At the r2SCAN+rVV10 level, Ba2Ca3Sb4 [P21/c] shows an elastic stiffness constant C44 of 28.4 GPa, an elastic stiffness constant C55 of 25.6 GPa, an elastic stiffness constant C66 of 29.1 GPa, an elastic stiffness constant C15 of -1.7 GPa, an elastic stiffness constant C25 of 4.8 GPa and an elastic stiffness constant C35 of -0.1 GPa.
At the DFT-r2SCAN level, Au2ZnAl2 [Pmmn] shows an elastic stiffness constant C11 of 185 GPa, an elastic stiffness constant C12 of 75.6 GPa, an elastic stiffness constant C13 of 97.5 GPa, an elastic stiffness constant C22 of 180 GPa, an elastic stiffness constant C23 of 103 GPa and an elastic stiffness constant C33 of 143 GPa.
At the DFT-r2SCAN level, Na8P8O24·6H2O [P-1] shows an elastic stiffness constant C44 of 16.4 GPa, an elastic stiffness constant C55 of 16.0 GPa, an elastic stiffness constant C66 of 20.4 GPa, an elastic stiffness constant C14 of -2.0 GPa, an elastic stiffness constant C15 of 1.1 GPa and an elastic stiffness constant C16 of -2.5 GPa.